According to optB86b-vdW, hexagonal In2Se3 in P6_3mc has a unit cell volume of 256.3 Å³ and a number of formula units Z of 2.
According to r2SCAN, trigonal PdPt4Ga12 in P-3m1 has a unit cell volume of 301.1 Å³, a number of formula units Z of 1 and a volume per atom of 17.71 Å³.